Computed values

[HSE06 hybrid DFT] gallium nitride, nickel hopping between interstitial positions, wurtzite, +2 charge state, unpaired electrons: 2 (remark: In earlier runs, with structures that HSE06 relaxed itself, its barrier was 1.68 eV, so r2SCAN's may not suit this or the later methods; this method missed its lab check): energy barrier for diffusion within the (0 0 1) plane = 1.79 eV
[r2SCAN+rVV10 on a learned potential's paths] monoclinic Zr2TaS6 (C2/m, No. 12), sulfur hopping between interstitial positions, path: the easiest: activation energy for migration = 0.68 eV